{"compound": "Hf6O9N2", "space_group": "P1", "method": "GGA-PBE", "volume of the conventional unit cell (17 atoms) [Å³]": 213.0, "volume per atom [Å³]": 12.53}
{"compound": "BiSb7O12", "space_group": "P1", "method": "GGA-PBEsol", "volume of the conventional unit cell (Z = 1) [Å³]": 316.6, "volume per atom [Å³]": 15.83}
{"compound": "Pd2Au", "space_group": "Immm", "method": "GGA-PBEsol", "volume of the conventional unit cell [Å³]": 92.00, "number of atoms in the cell": 6}
{"compound": "Hf2PdSb3", "space_group": "P-4m2", "method": "TPSS", "volume of the conventional unit cell [Å³]": 131.7, "number of atoms in the cell": 6}